Computed values

We ran PBEsol on NaRhF6 (R-3) (remark: doubtful: two programs disagree under PBEsol) and found that its cell volume (hexagonal axes) is 368.1 Å³, its number of atoms in the cell is 24 and its volume per atom is 15.34 Å³. When elemental tin (P6₃/mmc, No. 194) is calculated with GFN1-xTB (tight binding), the unit cell volume (8 atoms) is 275.7 Å³. We ran GFN1-xTB (tight binding) on ZrGeSi₄N₈ (R3m, No. 160) and found that its conventional cell volume (hexagonal axes, 42 atoms) is 406.1 Å³. We ran HSE06 on Ni₃FeZr₈ (P422, No. 89) and found that its conventional cell volume is 221.0 Å³ and its number of atoms in the cell is 12. We ran r2SCAN on AlGa₂Y (Cmcm, No. 63) and found that its volume of the unit cell is 308.6 Å³ and its number of atoms in the cell is 16. When CsRbBr2 (P4/mmm) is calculated with r2SCAN, the unit cell volume is 151.1 Å³ and the number of formula units Z is 1. When Cs5H4Br (C2/m) is calculated with HSE06, the unit-cell volume (Z = 2) is 735.9 Å³. When CsCl-type thallium monoiodide (Pm-3m, No. 221) is calculated with PBE, the volume of the unit cell is 78.68 Å³ and the number of formula units Z is 1. We ran PBEsol on WC-type molybdenum monocarbide and found that its conventional cell volume (2 atoms) is 20.35 Å³ and its volume per atom is 10.18 Å³. When PbSnO3 (Pnma) is calculated with MACE-MPA-0 (machine-learned potential), the unit cell volume (20 atoms) is 280.3 Å³ and the volume per atom is 14.01 Å³. When KCaBiI6 (P312) is calculated with PET-OMAD-S (machine-learned potential), the unit cell volume (Z = 1) is 404.5 Å³. When wurtzite ZnTe (P63mc) is calculated with r2SCAN, the volume of the conventional unit cell is 113.4 Å³ and the number of atoms in the cell is 4. When Ta3V3In2 (I4mm) is calculated with r2SCAN+SOC, the unit cell volume is 273.0 Å³ and the number of formula units Z is 2. When Al₄Cu (Ccce, No. 68) is calculated with PBEsol, the unit-cell volume (Z = 4) is 330.7 Å³. When CsCa3Ge4 (Pmmn) is calculated with r2SCAN, the unit cell volume (Z = 2) is 449.1 Å³. When Pd2Bi (P63/mmc) is calculated with r2SCAN+rVV10, the volume of the conventional unit cell (6 atoms) is 110.3 Å³.